Calculated properties

Ag₅YBa₂S₆ (C2/m), V(Ba)⁰, Ba-rich by r²SCAN => formation energy of the unrelaxed defect 6.74 eV, net magnetic moment change Δμ 0.0 Bohr magnetons
Tm₂BaO₄ (Pnma), V(O)⁰, site 4c at 0.29 0.25 0.85, O-rich by r²SCAN => formation energy of the unrelaxed defect 7.28 eV, change in net magnetisation with 4f moments omitted 0.0 Bohr magnetons
SnAuTe (P2₁3), V(Sn)⁰, Sn-rich by r2SCAN+rVV10 => formation energy of the unrelaxed defect 1.71 eV